DFT results

| compound | space group | system | functional | donor ionisation energy E_C − E_D calculated with HSE06 [eV] | acceptor transition level of the defect above the valence band maximum (HSE06) [eV] | HSE06 depth of the defect's deepest level from the nearer band edge [eV] | HSE06 formation energy of H_i⁺ at the VBM (H2 gas reference) [eV] |
|---|---|---|---|---|---|---|---|
| Be2PoTe | I-42d, No. 122 | hydrogen interstitial (H_i) | the study of a defect in HSE06 (with r2SCAN's lattice and size correction) | 1.80 | 0.58 | 0.58 | 1.55 |